{"formula": "TaWAs2", "sg": "Imm2", "xc": "GGA-PBEsol", "volume of the conventional unit cell (Z = 4) [Å³]": 262.8, "volume per atom [Å³]": 16.43}
{"formula": "yttrium hafnium nitride Y5Hf3N8", "sg": "R-3m, #166", "xc": "r2SCAN+rVV10", "volume of the conventional unit cell (hexagonal axes, 48 atoms) [Å³]": 632.6}
{"formula": "erbium iridium boride ErIr3B2", "sg": "P6/mmm, #191", "xc": "r²SCAN", "volume of the conventional unit cell (6 atoms) [Å³]": 79.44, "volume per atom [Å³]": 13.24}
{"formula": "Hf3SeS", "sg": "Cmcm", "xc": "GGA-PBEsol", "volume of the conventional unit cell (Z = 4) [Å³]": 387.9}
{"formula": "BaYTeSeH", "sg": "Pmmm, #47", "xc": "r²SCAN", "volume of the conventional unit cell [Å³]": 145.7, "number of formula units Z": 1, "volume per atom [Å³]": 29.14}
{"formula": "Ta2W2Ge3Si5", "sg": "Pm, #6", "xc": "r²SCAN", "volume of the conventional unit cell [Å³]": 174.5, "number of formula units Z": 1}
{"formula": "rubidium gold chloride Rb2AuCl", "sg": "Cmcm, #63", "xc": "r²SCAN", "volume of the conventional unit cell (Z = 4) [Å³]": 586.0, "volume per atom [Å³]": 36.63}
{"formula": "MgLiCuSnS4", "sg": "I-4, #82", "xc": "SevenNet-l3i5 (machine-learned potential)", "volume of the conventional unit cell (16 atoms) [Å³]": 349.2}
{"formula": "ordered CSi0.25Ge0.75", "sg": "R3m, #160", "xc": "HSE06", "volume of the conventional unit cell (hexagonal axes) [Å³]": 299.9, "number of atoms in the cell": 24}
{"formula": "yttrium hafnium nitride Y3HfN4", "sg": "Cmmm, #65", "xc": "PET-OMat-S (machine-learned potential)", "volume of the conventional unit cell [Å³]": 220.0, "number of formula units Z": 2, "volume per atom [Å³]": 13.75}
{"formula": "magnesium scandium germanide MgSc2Ge2", "sg": "P4/mbm, #127", "xc": "r²SCAN", "volume of the conventional unit cell [Å³]": 192.9, "number of formula units Z": 2}
{"formula": "titanium tin oxide TiSnO3", "sg": "R3m, #160", "xc": "r2SCANh", "volume of the conventional unit cell (hexagonal axes) [Å³]": 187.9, "number of formula units Z": 3}
{"formula": "Fe2AlGeSi", "sg": "Pmma, #51", "xc": "r²SCAN", "volume of the conventional unit cell (Z = 2) [Å³]": 126.4}
{"formula": "kesterite Cu2ZnSiTe4", "xc": "HSE06", "volume of the conventional unit cell [Å³]": 431.0, "number of atoms in the cell": 16}
{"formula": "iron cobalt palladium boride Fe4CoPd3B4", "sg": "Amm2, #38", "xc": "GGA-PBEsol", "volume of the conventional unit cell (Z = 2) [Å³]": 237.5}
{"formula": "strontium iron selenide SrFe2Se4", "sg": "I4/m, #87", "xc": "r2SCAN+rVV10", "volume of the conventional unit cell (14 atoms) [Å³]": 345.5, "volume per atom [Å³]": 24.68}